Calculated properties

Task: estimate the DFT (r2SCAN) result for Cu3Ag (P4/mmm).
Answer: plasma frequency 8.7 eV, r.m.s. band velocity at the Fermi level 1.16 ×10⁶ m/s, Allen–Dynes logarithmically averaged phonon energy 14 meV, Allen–Dynes root-mean-square phonon frequency ω_2 17 meV, Eliashberg function moment 2∫ω α²F(ω) dω 47 meV² and λ-weighted median phonon energy 15 meV

Task: estimate the DFT (r2SCAN) result for YbAg2Si2 (I4/mmm).
Answer: plasma energy ħω_p along a 4.3 eV and c-axis plasma frequency 5.0 eV

Q: What does PBEsol + spin-orbit coupling give for BaIrP (P2_13)?
A: The plasma frequency is 2.1 eV, the r.m.s. band velocity at the Fermi level is 0.33 ×10⁶ m/s, the N_↑(E_F) + N_↓(E_F) is 0.36 per eV per atom, the λ is 0.37, the λ_tr is 0.36 and the phonon energy at which the cumulative transport electron-phonon coupling reaches half its total is 15 meV.

Task: estimate the DFT (r2SCAN) result for CaZnSi (P6_3/mmc).
Answer: plasma frequency 1.5 eV, r.m.s. band velocity at the Fermi level 0.34 ×10⁶ m/s, N_↑(E_F) + N_↓(E_F) 0.15 per eV per atom, λ 0.14, λ_tr 0.20 and phonon energy at which the cumulative transport electron-phonon coupling reaches half its total 20 meV

Task: estimate the PBEsol + spin-orbit coupling result for Ta4Nb (I4/m).
Answer: plasma frequency 7.6 eV, r.m.s. band velocity at the Fermi level 0.54 ×10⁶ m/s, Allen–Dynes logarithmically averaged phonon energy 13 meV, Allen–Dynes root-mean-square phonon frequency ω_2 15 meV, Eliashberg function moment 2∫ω α²F(ω) dω 220 meV² and λ-weighted median phonon energy 14 meV

Q: What does DFT (r2SCAN) give for ThRhSi3 (I4mm)?
A: The plasma energy ħω_p along a is 4.5 eV and the c-axis plasma frequency is 2.8 eV.

Q: What does DFT (r2SCAN) give for LaRhBN (P4/nmm)?
A: The plasma frequency is 3.9 eV, the r.m.s. band velocity at the Fermi level is 0.64 ×10⁶ m/s, the Allen–Dynes logarithmically averaged phonon energy is 26 meV, the Allen–Dynes root-mean-square phonon frequency ω_2 is 44 meV, the Eliashberg function moment 2∫ω α²F(ω) dω is 560 meV² and the λ-weighted median phonon energy is 24 meV.

Q: What does DFT (r2SCAN) give for ErGa6 (P4/nbm)?
A: The plasma energy ħω_p along a is 5.3 eV and the c-axis plasma frequency is 3.4 eV.

Q: What does DFT (r2SCAN) give for Pr2Ni2In (P4/mbm)?
A: The plasma frequency is 3.6 eV, the r.m.s. band velocity at the Fermi level is 0.42 ×10⁶ m/s, the N_↑(E_F) + N_↓(E_F) is 0.64 per eV per atom, the λ is 0.52, the λ_tr is 0.53 and the phonon energy at which the cumulative transport electron-phonon coupling reaches half its total is 10 meV.

Q: What does DFT (r2SCAN) give for LaNiGe2 (Cmcm)?
A: The plasma energy ħω_p along a is 4.6 eV, the plasma frequency along the b axis is 3.3 eV and the c-axis plasma frequency is 4.7 eV.

Q: What does DFT (r2SCAN) give for Sc2AlSi2 (P4/mbm)?
A: The plasma frequency is 3.3 eV, the r.m.s. band velocity at the Fermi level is 0.49 ×10⁶ m/s, the Allen–Dynes logarithmically averaged phonon energy is 28 meV, the Allen–Dynes root-mean-square phonon frequency ω_2 is 32 meV, the Eliashberg function moment 2∫ω α²F(ω) dω is 280 meV² and the λ-weighted median phonon energy is 27 meV.

Q: What does DFT (r2SCAN) give for TmNiGa (Pnma)?
A: The plasma energy ħω_p along a is 3.8 eV, the plasma frequency along the b axis is 4.3 eV and the c-axis plasma frequency is 2.9 eV.

Q: What does PBEsol + spin-orbit coupling give for Mg2RhAu (P4/mmm)?
A: The plasma frequency is 5.0 eV, the r.m.s. band velocity at the Fermi level is 0.72 ×10⁶ m/s, the N_↑(E_F) + N_↓(E_F) is 0.29 per eV per atom, the λ is 0.16, the λ_tr is 0.17 and the phonon energy at which the cumulative transport electron-phonon coupling reaches half its total is 9.2 meV.

Q: What does DFT (r2SCAN) give for LaMg2AuSn (I4mm)?
A: The plasma frequency is 3.5 eV, the r.m.s. band velocity at the Fermi level is 0.53 ×10⁶ m/s, the Allen–Dynes logarithmically averaged phonon energy is 10 meV, the Allen–Dynes root-mean-square phonon frequency ω_2 is 15 meV, the Eliashberg function moment 2∫ω α²F(ω) dω is 74 meV² and the λ-weighted median phonon energy is 8.7 meV.

Q: What does DFT (r2SCAN) give for Nb3Au2 (I4/mmm)?
A: The plasma frequency is 4.3 eV, the r.m.s. band velocity at the Fermi level is 0.43 ×10⁶ m/s, the Allen–Dynes logarithmically averaged phonon energy is 15 meV, the Allen–Dynes root-mean-square phonon frequency ω_2 is 19 meV, the Eliashberg function moment 2∫ω α²F(ω) dω is 170 meV² and the λ-weighted median phonon energy is 19 meV.

Task: estimate the DFT-PBEsol result for MnPdAs (P-62m).
Answer: plasma frequency of the majority-spin carriers 3.3 eV, N(E_F) for majority spin 0.23 per eV per atom, EPC constant λ (majority spin) 0.69, transport EPC parameter in the majority spin channel 0.75, ħω_p (minority spin) 1.3 eV and minority-spin electronic density of states N_↓(E_F) 0.23 per eV per atom